Calculated properties

Q: What does G0W0 with the Wannier-Mott model (from r2SCAN) give for CsKTe3 (Cmc21, No. 36)?
A: The lowest direct excitonic transition energy from G₀W₀ and the Bethe–Salpeter equation is 1.28 eV.